Simulation summary

KMn(HSO4)(SO4)·2H2O (No. 1) by r2SCAN+U -> hole eff. mass (25° from [1−1−1]) 6.5 m_e, hole eff. mass (23° from [111]) 23 m_e
cubic antiperovskite K3AuO, n-type carriers by HSE06 with spin–orbit coupling -> peak thermoelectric power factor per relaxation time at 300 K 9.0 ×10¹⁰ W/(m K² s), peak thermoelectric power factor per relaxation time at 600 K 25 ×10¹⁰ W/(m K² s), peak thermoelectric power factor per relaxation time at 900 K 45 ×10¹⁰ W/(m K² s)